DFT results

When tetragonal Au2 Ge2 La1 (I4/mmm) is calculated with HSE06+D3, the TD is 261 K.